Calculated properties

Within PBEsol, rhombohedral InScN2 (R3m) is found to have a mean atomic volume of 14.7 Å^3/atom.

Within r2SCAN, monoclinic Mg4ScPS4 (Pm) is found to have a mass per unit volume of 2.78 g/cc, an energy relative to the most stable decomposition products of 40 meV atom⁻¹ and an E_coh of 4.25 eV per atom.

rhombohedral AlTiC2 (R-3m) was studied in PBEsol, where its resistivity ρ at 300 K equals 14.5 μΩ cm.

tetragonal GeV4O10 (P42/mnm) was studied in r2SCAN, where its mass per unit volume equals 4.99 g/cc and its E_coh equals 5.85 eV per atom.